According to DFT (r2SCAN), Zn<sub>2</sub>SeS (R3m) has an elastic constant (C11) of 123 GPa, an elastic constant (C12) of 48.8 GPa, an elastic constant (C13) of 41.0 GPa, an elastic constant (C33) of 133 GPa, an elastic constant (C44) of 28.3 GPa and an elastic constant (C14) of -11.9 GPa.
At the DFT (r2SCAN) level, HfNb<sub>2</sub>C<sub>2</sub> (Immm) shows an elastic constant (C44) of 84.1 GPa, an elastic constant (C55) of 165 GPa and an elastic constant (C66) of 131 GPa.
At the r2SCAN+U level, ZnNi9O10 (P-1) shows an elastic constant (C11) of 344 GPa, an elastic constant (C12) of 146 GPa, an elastic constant (C13) of 142 GPa, an elastic constant (C22) of 350 GPa, an elastic constant (C23) of 134 GPa and an elastic constant (C33) of 357 GPa.
According to DFT (r2SCAN), NaVO<sub>2</sub>F<sub>2</sub> (P2<sub>1</sub>) has an elastic constant (C11) of 86.4 GPa, an elastic constant (C12) of 43.8 GPa, an elastic constant (C13) of 14.8 GPa, an elastic constant (C22) of 120 GPa, an elastic constant (C23) of 29.0 GPa and an elastic constant (C33) of 82.4 GPa.
According to DFT (r2SCAN), PbCuAsO<sub>4</sub> (P-1) has an elastic constant (C11) of 74.5 GPa, an elastic constant (C12) of 37.3 GPa, an elastic constant (C13) of 26.7 GPa, an elastic constant (C22) of 70.2 GPa, an elastic constant (C23) of 15.0 GPa and an elastic constant (C33) of 60.1 GPa.
According to DFT (r2SCAN), Ba<sub>5</sub>GaAl<sub>5</sub> (P-6m2) has an elastic constant (C11) of 54.1 GPa, an elastic constant (C12) of 14.2 GPa, an elastic constant (C13) of 16.1 GPa, an elastic constant (C33) of 55.1 GPa and an elastic constant (C44) of 13.9 GPa.
At the DFT (r2SCAN) level, MnBe<sub>12</sub> (I4/mmm) shows an elastic constant (C11) of 347 GPa, an elastic constant (C12) of -3.3 GPa, an elastic constant (C13) of 16.4 GPa, an elastic constant (C33) of 305 GPa, an elastic constant (C44) of 111 GPa and an elastic constant (C66) of 120 GPa.
At the r2SCAN+rVV10 level, Cu<sub>2</sub>HfSe<sub>3</sub> (P2<sub>1</sub>/m) shows an elastic constant (C44) of 27.8 GPa, an elastic constant (C55) of 18.9 GPa, an elastic constant (C66) of 14.5 GPa, an elastic constant (C15) of 5.5 GPa, an elastic constant (C25) of 9.3 GPa and an elastic constant (C35) of 21.7 GPa.